- SnTi4P2S (space group P-6m2, hexagonal): DFT (r2SCAN) energy above hull 54 meV/atom, cohesive energy 5.12 eV/atom, states at Fermi level 0.65 per eV per atom, unenhanced Sommerfeld coefficient 12.32 mJ/(mol K²), density 5.01 g/cm³, formation energy with spin-orbit coupling -1.155 eV/atom
- Ga2BAs3 (space group P3m1, trigonal): PET-OMAD-S (machine-learned potential) entropy at 298.15 K 171.84 J/(mol K)
- Au5Pd5Y2 (space group C2/m, monoclinic): DFT (r2SCAN) energy above hull 30 meV/atom, cohesive energy 4.43 eV/atom, states at Fermi level 0.28 per eV per atom, unenhanced Sommerfeld coefficient 7.8 mJ/(mol K²), density 13.32 g/cm³, formation energy with spin-orbit coupling -0.614 eV/atom
- GaNi5Te2 (space group I4/mmm, tetragonal): r2SCAN+rVV10 energy above hull 0.0 meV/atom, cohesive energy 4.35 eV/atom, states at Fermi level 0.36 per eV per atom, unenhanced Sommerfeld coefficient 6.72 mJ/(mol K²), density 7.96 g/cm³, formation energy with spin-orbit coupling -0.276 eV/atom
- NiY amorphous alloy: DFT (r2SCAN) (remark: a learned potential made the glass) states at Fermi level 0.77 per eV per atom, bare Sommerfeld coefficient 2.2 ×10⁻⁴ k_B/K per atom
- NiAg2K3Cl8 (space group P-3m1, trigonal): r2SCAN+U+rVV10 energy above hull 110 meV/atom, states at Fermi level 0.15 per eV per atom, unenhanced Sommerfeld coefficient 5.0 mJ/(mol K²), density 3.06 g/cm³
- AlNiMg2 (space group P6_3/mmc, hexagonal), +1.5% [1-100] uniaxial strain: PBEsol+DMFT electronic heat capacity coefficient γ 3.472 mJ/(mol K²)
- Na3GaH2P2O9 (space group C2/m, monoclinic): DFT (r2SCAN) vibrational entropy (50 K) 24 J/(mol K), vibrational entropy (100 K) 78 J/(mol K), vibrational entropy (200 K) 194 J/(mol K), vibrational entropy (298 K) 292 J/(mol K), vibrational entropy (600 K) 515 J/(mol K), vibrational entropy (1000 K) 706 J/(mol K)